V3C [Pnma]; r²SCAN; conventional cell volume (16 atoms): 174.2 Å³